## Fm-3m LiI(100) on I4/mcm SrS2(001)
r2SCAN+rVV10 with HSE06 band edges results
valence offset (film less substrate): 0.445 eV
conduction offset (film less substrate): 3.03 eV

## sinoite (disilicon dinitride oxide), substitutional Al on the Si site adjacent to substitutional C on the N site
r2SCAN meta-GGA results
binding energy (positive if they attract) (Al_Si(0) + C_N(0) → Al_Si–C_N(0)): -0.09 eV
binding energy (positive if they attract) (Al_Si(-1) + C_N(0) → Al_Si–C_N(-1)): -0.37 eV
binding energy (positive if they attract) (Al_Si(-1) + C_N(-1) → Al_Si–C_N(-2)): -1.48 eV

## AuVS2 [R-3m, No. 166]
DFT-LDA results
density of states within about 0.2 eV of the Fermi level: 0.441 states/eV per atom
mean Fermi velocity: 3.751 10⁵ m/s

## Sr4PtO6 [R-3c, No. 167]
the Bethe-Salpeter equation for an X-ray absorption spectrum (on r2SCAN's bands) results
cross-section at the first peak of the O K edge by the Bethe-Salpeter equation: 2.10 Mb

## ordered Cs0.5K0.5H2 [P1, No. 1]
r2SCAN meta-GGA results
electrons per atom (filled shells, Cs 5p): 6.0
band centre from the valence band top (filled shells, Cs 5p): -8.33 eV
electrons per atom (filled shells, K 3p): 6.0
band centre from the valence band top (filled shells, K 3p): -13.45 eV
electrons per atom (filled shells, H 1s): 1.3
band centre from the valence band top (filled shells, H 1s): -2.70 eV

## Zr2VIr3 [P6_3/mmc, No. 194]
r2SCAN meta-GGA results
remark: metallic, and in good metals electrons carry most of the heat
bulk over shear modulus: 2.27
longitudinal sound speed: 5.29 km/s
transverse sound speed: 2.79 km/s
mean sound speed: 3.11 km/s
Debye temperature: 364 K
minimum lattice thermal conductivity: 0.93 W/(m K)

## NiP2O7 [P2_1, No. 4]
r2SCAN+U results
elastic constant (C11): 196 GPa
elastic constant (C12): 55.0 GPa
elastic constant (C13): 58.0 GPa
elastic constant (C22): 135 GPa
elastic constant (C23): 72.0 GPa
elastic constant (C33): 139 GPa

## Sc5Ni2Ge [I4/mcm, No. 140]
r2SCAN meta-GGA results
bulk modulus: 87 GPa